First-principles data

We ran r²SCAN+U+rVV10 on K<sub>2</sub>TlVCl<sub>6</sub> (space group P-1, triclinic) and found that its electron mass (at 4° from a) is 4.2 m_e and its electron mass (at 17° from the normal to the ac plane) is 8.1 m_e.
When YBiTe3 (space group R3m) is calculated with r²SCAN+rVV10, the electron mass (in the ab plane) is 0.76 m_e and the electron mass (along c) is 0.96 m_e.
When Cs2OsO2F4 (space group I4/mmm) is calculated with DFT-r2SCAN, the electron mass (in the ab plane) is 5.1 m_e and the electron mass (along c) is 8.6 m_e.
We ran r²SCAN+rVV10 on ordered Sn<sub>0.25</sub>Ge<sub>0.75</sub>S (space group Pm, monoclinic) and found that its electron mass (at 19° from the normal to the ab plane) is 0.46 m_e, its electron mass (at 19° from a) is 0.57 m_e and its electron mass (along b) is 1.3 m_e.
We ran r²SCAN+rVV10 on CsTl<sub>2</sub>In<sub>3</sub>Br<sub>6</sub> (space group C2/m, monoclinic) and found that its electron mass (along b) is 0.35 m_e, its electron mass (at 24° from [101]) is 0.38 m_e and its electron mass (at 14° from [10−1]) is 0.47 m_e.
When BaSiSe3 (space group C2/m) is calculated with r²SCAN+rVV10, the electron mass (along b) is 0.68 m_e, the electron mass (along a) is 0.84 m_e and the electron mass (normal to the ab plane) is 1.4 m_e.
When KF2 (space group C2) is calculated with DFT-r2SCAN, the electron mass (along a) is 42 m_e.
When RbCdInP<sub>2</sub> (space group C2/m, monoclinic) is calculated with r²SCAN+rVV10, the electron mass (along b) is 0.12 m_e, the electron mass (at 9° from the normal to the bc plane) is 0.19 m_e and the electron mass (at 9° from c) is 0.28 m_e.
We ran r²SCAN+rVV10 on Rb<sub>6</sub>HCl<sub>2</sub>F<sub>3</sub> (space group C2/m, monoclinic) and found that its electron mass (along b) is 0.63 m_e, its electron mass (along a) is 2.0 m_e and its electron mass (normal to the ab plane) is 3.6 m_e.
We ran r²SCAN+U on Ba<sub>2</sub>ScWO<sub>6</sub> (space group R-3m, rhombohedral) and found that its electron mass (in the ab plane) is 0.85 m_e and its electron mass (along c) is 0.76 m_e.
We ran DFT-r2SCAN on NaScSeS (space group R3m, rhombohedral) and found that its electron mass (in the ab plane) is 0.63 m_e and its electron mass (along c) is 1.1 m_e.
When YCdInS<sub>4</sub> (space group Imma, orthorhombic) is calculated with DFT-r2SCAN, the electron mass (along b) is 0.18 m_e, the electron mass (along c) is 0.22 m_e and the electron mass (along a) is 0.22 m_e.
We ran r²SCAN+rVV10 on C<sub>10</sub>H<sub>13</sub>NO<sub>5</sub> (space group P-1, triclinic) and found that its electron mass (at 25° from a) is 4.1 m_e, its electron mass (at 24° from [01−1]) is 6.3 m_e and its electron mass (at 7° from [1−1−1]) is 14 m_e.
When Ca2FeAl2HSi4BO16 (space group P-1) is calculated with r²SCAN+U, the electron mass (at 4° from a) is 12 m_e and the electron mass (at 4° from the normal to the ab plane) is 47 m_e.
When Ac(OH)2Br (space group P21/m) is calculated with DFT-r2SCAN, the electron mass (at 18° from the normal to the bc plane) is 0.35 m_e and the electron mass (across that direction) is 0.34 m_e.
We ran r²SCAN+U+rVV10 on MgVCl<sub>4</sub> (space group P2/m, monoclinic) and found that its electron mass (along b) is 2.6 m_e, its electron mass (at 4° from a) is 33 m_e and its electron mass (at 4° from the normal to the ab plane) is 41 m_e.
When 8H-BaMnO<sub>3</sub> is calculated with r²SCAN+U, the electron mass (in the ab plane) is 2.7 m_e and the electron mass (along c) is 3.5 m_e.
When CsUO<sub>3</sub>Cl (space group P2<sub>1</sub>/m, monoclinic) is calculated with DFT-r2SCAN, the electron mass (along b) is 7.3 m_e.
When K<sub>2</sub>HgCl<sub>2</sub>F<sub>2</sub> (space group Pbam, orthorhombic) is calculated with DFT-r2SCAN, the electron mass (along c) is 0.48 m_e, the electron mass (along a) is 0.58 m_e and the electron mass (along b) is 0.92 m_e.
We ran r²SCAN+rVV10 on KYSnBr<sub>6</sub> (space group P-31c, trigonal) and found that its electron mass (in the ab plane) is 6.5 m_e and its electron mass (along c) is 9.6 m_e.
When KBa<sub>2</sub>BiO<sub>5</sub> (space group Immm, orthorhombic) is calculated with DFT-r2SCAN, the electron mass (along a) is 0.62 m_e, the electron mass (along c) is 0.75 m_e and the electron mass (along b) is 2.5 m_e.
When C16H15F3N2S (space group P-1) is calculated with r²SCAN+rVV10, the electron mass (at 31° from the normal to the bc plane) is 11 m_e, the electron mass (at 25° from [1−1−1]) is 12 m_e and the electron mass (at 9° from [1−11]) is 20 m_e.
We ran r²SCAN+rVV10 on Cs<sub>4</sub>AuI<sub>2</sub>Cl (space group P2/m, monoclinic) and found that its electron mass (at 2° from [101]) is 0.44 m_e, its electron mass (along b) is 0.55 m_e and its electron mass (at 2° from [10−1]) is 5.1 m_e.
We ran r²SCAN+rVV10 on SrZnCl<sub>4</sub> (space group I4<sub>1</sub>/a, tetragonal) and found that its electron mass (in the ab plane) is 0.41 m_e and its electron mass (along c) is 0.52 m_e.